Computed values

formula & symmetry & case & functional & remark & result \\
\hline
trigonal LaAuMgSb2 & P3m1 & - & HSE06 & - & wavenumber of the lowest-lying optical phonon at the Brillouin zone centre (negative if imaginary) 50.35 1/cm \\
tetragonal Ti3Au2 & I4/mmm & - & PBEsol & - & wavenumber of the lowest-lying optical phonon at the Brillouin zone centre (negative if imaginary) 95.90 1/cm \\
ordered BiOCl0.5Br0.5 & - & free-standing 2D crystal, +2% biaxial strain in its plane & PBEsol & - & wavenumber of the lowest-lying optical phonon at the Brillouin zone centre (negative if imaginary) 52.55 1/cm \\
In4GaBN6 & P3 & - & GFN1-xTB (tight binding) & - & wavenumber of the lowest-lying optical phonon at the Brillouin zone centre (negative if imaginary) 83.69 1/cm \\
tetragonal CsAgH2I4 & I422 & - & PET-MAD-S 1.6 (machine-learned potential) & - & wavenumber of the lowest-lying optical phonon at the Brillouin zone centre (negative if imaginary) -72.97 1/cm \\
tetragonal Rb2HgGeSe4 & I-42m & -1.5% biaxial strain in the (100) plane, other dimensions held & r2SCAN & - & wavenumber of the lowest-lying optical phonon at the Brillouin zone centre (negative if imaginary) 32.95 1/cm; relative permittivity ε_r (electronic contribution, averaged over directions) 5.372; long-wavelength index of refraction (isotropic average) 2.318 \\
tetragonal MgAgP & P4/nmm & - & LDA & - & wavenumber of the lowest-lying optical phonon at the Brillouin zone centre (negative if imaginary) 64.78 1/cm \\
orthorhombic Nb3Mo3RuIr & Pmm2 & - & PET-OMat-S (machine-learned potential) & - & wavenumber of the lowest-lying optical phonon at the Brillouin zone centre (negative if imaginary) 105.6 1/cm \\
tetragonal Sr2HgP2 & I4/mmm & - & PET-OMat-S (machine-learned potential) & - & wavenumber of the lowest-lying optical phonon at the Brillouin zone centre (negative if imaginary) 46.35 1/cm \\
tetragonal NiCu2Al3 & P4/mmm & - & SevenNet-0 (machine-learned potential) & doubtful: it relaxed to a cell whose proportions differ from the given one's by over 8% & wavenumber of the lowest-lying optical phonon at the Brillouin zone centre (negative if imaginary) 64.06 1/cm \\
NbNi2In & Fm-3m & - & SOGGA & - & wavenumber of the lowest-lying optical phonon at the Brillouin zone centre (negative if imaginary) 135.3 1/cm \\
tetragonal Zr4CoAg & P4/mmm & - & EAM (force field) & - & wavenumber of the lowest-lying optical phonon at the Brillouin zone centre (negative if imaginary) 77.29 1/cm \\
cubic MgScCu2 & Fm-3m & +2% biaxial strain in the (111) plane & SevenNet-l3i5 (machine-learned potential) & - & wavenumber of the lowest-lying optical phonon at the Brillouin zone centre (negative if imaginary) 103.5 1/cm \\
tetragonal NiInSn & I4/mmm & - & PBEsol & - & wavenumber of the lowest-lying optical phonon at the Brillouin zone centre (negative if imaginary) 65.93 1/cm \\
cubic ordered Cd0.75Hg0.25O & Pm-3m & - & LDA & - & wavenumber of the lowest-lying optical phonon at the Brillouin zone centre (negative if imaginary) 73.89 1/cm \\
rhombohedral ordered Cd0.5Hg0.25Zn0.25S & R3m & +3% uniaxial strain along [1-100] & r2SCAN & - & wavenumber of the lowest-lying optical phonon at the Brillouin zone centre (negative if imaginary) 24.28 1/cm \\
orthorhombic BeZnS2 & Pmn21 & - & PET-MAD-S 1.6 (machine-learned potential) & - & wavenumber of the lowest-lying optical phonon at the Brillouin zone centre (negative if imaginary) 91.05 1/cm; isotropic average of the lattice thermal conductivity tensor at 300 K 19.67 W m-1 K-1; orientation-averaged phonon thermal conductivity at 300 K for isotopically pure material 20.75 W m-1 K-1 \\
MgZnSi & F-43m & on the lattice of MgZnGa & GAM & - & wavenumber of the lowest-lying optical phonon at the Brillouin zone centre (negative if imaginary) 134.8 1/cm \\
tetragonal IrIn6 & P4/mmm & -1.5% biaxial strain in the (110) plane & PBEsol & - & wavenumber of the lowest-lying optical phonon at the Brillouin zone centre (negative if imaginary) 35.26 1/cm \\
tetragonal Ag4SnIn & P4/mmm & - & PBEsol & - & wavenumber of the lowest-lying optical phonon at the Brillouin zone centre (negative if imaginary) 54.83 1/cm \\
monoclinic ordered Rb0.5Cs0.5PbAs & C2/m & - & PBEsol & doubtful: it relaxed to a cell whose proportions differ from the given one's by over 8% & wavenumber of the lowest-lying optical phonon at the Brillouin zone centre (negative if imaginary) 31.86 1/cm \\
LiBSe2 & I-42d & - & r2SCAN+D3(BJ) & - & wavenumber of the lowest-lying optical phonon at the Brillouin zone centre (negative if imaginary) 95.14 1/cm; relative permittivity ε_r (electronic contribution, averaged over directions) 5.809; long-wavelength index of refraction (isotropic average) 2.410; Δn (n_e − n_o) 0.014 \\
orthorhombic CaGaSn4 & Immm & - & PET-OMat-S (machine-learned potential) & - & wavenumber of the lowest-lying optical phonon at the Brillouin zone centre (negative if imaginary) 27.97 1/cm \\
VSe & P63/mmc & -2.4% biaxial strain in the (0001) plane, other dimensions held & PBEsol & not the ground state & wavenumber of the lowest-lying optical phonon at the Brillouin zone centre (negative if imaginary) 196.3 1/cm \\